{"compound": "USiO4", "space_group": "I41/amd", "method": "r2SCAN+U and HSE06", "frequency of the strongest IR mode [cm⁻¹]": 815, "integrated molar absorption coefficient of the strongest IR band [km/mol]": 2711, "total infrared intensity [km/mol]": 6326, "maximum polar LO phonon wavenumber [cm⁻¹]": 1037}
{"compound": "Sc5Ru4Pd", "space_group": "P4/mmm", "method": "r2SCAN meta-GGA", "mean imaginary part of the interband dielectric function from 800 to 2500 nm": 19}
{"compound": "C6H2Br2N2O", "space_group": "P212121", "method": "DFT-LDA", "effective mass of electrons [m_0]": 4.44}
{"compound": "Ge3Si5", "space_group": "P2/m", "system": "Sb atom occupying a Si lattice site (site 3 of 5), 1 out of 20", "method": "DFT-LDA", "ΔE_sub [eV]": 0.86}
{"compound": "Rb2TlF3", "space_group": "C2/m", "method": "r2SCAN meta-GGA", "ΔE_hull [meV atom⁻¹]": 18, "E_coh [eV per atom]": 3.56, "D_calc [g/cm3]": 5.42, "SOC-corrected formation energy [eV per atom]": -2.493}
{"compound": "K2HgCdBr6", "space_group": "R3", "method": "r2SCAN+rVV10", "E(VB) − E(VB−1) [eV]": 0.00}
{"compound": "SnSi3", "space_group": "P-3m1", "system": "pressurized to 4.5 GPa", "method": "DFT (PBEsol)", "remark": "without LO-TO splitting", "highest optical phonon frequency at Γ [cm⁻¹]": 492}
{"compound": "Ac3AuO6", "space_group": "P2/m", "method": "r2SCAN meta-GGA", "conduction-band density-of-states effective mass [m_0]": 1.6, "conduction-band effective DOS at room temperature [per cm³]": 5.3e+19, "energy difference between the first and second conduction bands [eV]": 2.88, "hole effective mass m_h* [m_0]": 2.2, "hole density-of-states effective mass [m_0]": 2.6, "N_v at room temperature [per cm³]": 1.1e+20}
{"compound": "UGeSe", "space_group": "I4/mmm", "method": "LDA (VWN)", "total magnetic moment per atom [μB/atom]": 0.57}
{"compound": "NaCd2GaS4", "space_group": "I-42m", "method": "r2SCAN meta-GGA", "Pugh's ratio B/G": 3.25, "longitudinal elastic wave velocity (v_l) [km/s]": 4.32, "shear wave velocity [km/s]": 2.02, "mean sound speed [km/s]": 2.27, "Θ_D [K]": 234, "theoretical minimum κ_L [W m⁻¹ K⁻¹]": 0.56}
{"compound": "Cu(NO3)2", "space_group": "P-1", "method": "r2SCAN+rVV10", "mean Cu on-site force constant [N/m]": 184, "mean N on-site force constant [N/m]": 901, "mean O on-site force constant [N/m]": 386}
{"compound": "CdTh(PO4)2", "space_group": "P-1", "method": "r2SCAN meta-GGA", "average Bader charge of Cd [e]": 1.48, "average Bader charge of Th [e]": 2.94, "average Bader charge of P [e]": 3.87, "average Bader charge of O [e]": -1.52}
{"compound": "VSe4Br", "space_group": "C2/c", "method": "r2SCAN+rVV10", "calculated smallest valence-to-conduction band separation at the same k-point [eV]": 0.36}
{"compound": "GaV4Te8", "space_group": "F-43m", "method": "r2SCAN+rVV10", "Fermi-level density of states g(E_F) in the presence of SOC [per eV per atom]": 0.10}
{"compound": "CuAu-I ordered InGaAs2", "space_group": "P-4m2", "system": "Si on Ga's site next to interstitial H, an ordered alloy", "method": "r2SCAN meta-GGA", "remark": "Si_Ga–H_i(+2) can rearrange into a lower defect", "E_bind for Si_{Ga}⁺¹ + H_{i}⁺¹ ⇌ (Si_{Ga}–H_{i})⁺² (isolated defects minus complex) [eV]": -0.20}
{"compound": "VNi5Al4", "space_group": "P4/mmm", "method": "r2SCAN meta-GGA", "bulk modulus B [GPa]": 179}
{"compound": "CuGa5Te8", "space_group": "P-42m", "method": "r2SCAN+rVV10 shifted to the HSE06 gap", "long-wavelength index of refraction": 3.17, "ion-clamped dielectric constant": 10.1, "refractive index n (λ = 589 nm)": 3.61, "birefringence Δn at long wavelengths": 0.096, "optical anisotropy Δn (589 nm)": 0.543, "direct-transition absorption onset at α = 1 × 10⁴ cm⁻¹ [eV]": 1.21}
{"compound": "LaNi2Ga", "space_group": "R-3m", "method": "r2SCAN meta-GGA", "E_form [eV per atom]": -0.51}
{"compound": "As2Te2S", "space_group": "P-1", "method": "r2SCAN+rVV10", "conduction-band density-of-states effective mass [m_0]": 0.69, "conduction-band effective DOS at room temperature [per cm³]": 1.5e+19, "energy difference between the first and second conduction bands [eV]": 0.66, "hole effective mass m_h* [m_0]": 0.76, "hole density-of-states effective mass [m_0]": 1.3, "N_v at room temperature [per cm³]": 3.8e+19}
{"compound": "YCo2Zn5", "space_group": "Immm", "method": "r2SCAN meta-GGA", "total magnetic moment per atom [μB/atom]": 0.00}
{"compound": "LaGaOS2", "space_group": "Pbcm", "system": "F atom occupying a S lattice site, 4d site at (0.34, 0.51, 0.25)", "method": "r2SCAN with HSE06 band edges", "FWHM at room temperature of the luminescence from hole capture by a centre of charge -1 [eV]": 0.56}
{"compound": "hexagonal MnTe (10-12) grown on monoclinic AsS2 (100)", "method": "r2SCAN+rVV10 with HSE06 band edges", "valence-band edge of the film above that of the substrate [eV]": 1.26, "conduction-band edge of the film above that of the substrate [eV]": 0.27}
{"compound": "KAg2YF6", "space_group": "R3", "method": "r2SCAN+SOC", "valence-band spin splitting [meV]": 140, "spin-splitting energy ΔE (CB) [meV]": 0.00}
{"compound": "InAlN2", "space_group": "P3m1", "system": "+1.6% axial strain in the [1-100] direction", "method": "DFT (PBEsol)", "remark": "without LO-TO splitting", "highest optical phonon frequency at Γ [cm⁻¹]": 702}
{"compound": "Sr2Pt3PdAl4", "space_group": "P-4m2", "system": "neutral Al-on-Pt antisite (4-fold site), 30-atom host supercell", "method": "TASK", "near-Fermi-level density of states (DOS, window half-width ≈ 0.4 eV) [states/eV per atom]": 0.421}
{"compound": "Ca3Y2ScTe6", "space_group": "C2/m", "method": "r2SCAN+rVV10", "electronic DOS at the Fermi energy [per eV per atom]": 0.46}
{"compound": "ScIr2O6", "space_group": "P-31m", "method": "r2SCAN meta-GGA", "slope of ln(magnetic moment) vs. ln(volume)": 0.66, "bulk modulus [GPa]": 182}
{"compound": "TiNi3Al2", "space_group": "P4/mmm", "method": "r2SCAN meta-GGA", "mean imaginary part of the interband dielectric function from 800 to 2500 nm": 27}
{"compound": "MgPd6Sn", "space_group": "P4/mmm", "method": "r2SCAN meta-GGA", "reflectivity (450 nm) [%]": 58, "reflectivity (550 nm) [%]": 65, "reflectivity (633 nm) [%]": 64, "reflectivity (650 nm) [%]": 63}
{"compound": "MgLa3S", "space_group": "Pmmm", "method": "r2SCAN meta-GGA", "D_calc [g/cm3]": 4.727, "mean nearest-neighbor separation [Å]": 3.001, "lattice constant a [Å]": 3.974, "b [Å]": 5.541, "c lattice constant [Å]": 7.547, "avg. NN distance at the S site (6 neighbors) [Å]": 2.821}
{"compound": "LiScGeS3", "space_group": "P21/m", "method": "r2SCAN+rVV10", "E_exf [meV/Å^2]": 30.1, "per-atom exfoliation energy [meV atom⁻¹]": 56, "monolayer ionization energy [eV]": 5.40, "depth of the monolayer conduction band minimum below the vacuum level [eV]": 3.70}
{"compound": "NaNdS2", "space_group": "R-3m", "system": "(10-11) surface plane, a half-occupied layer of Na termination above S, from the bulk band edges", "method": "HSE06 hybrid DFT", "remark": "4f levels left out", "surface electron affinity [eV]": 2.69}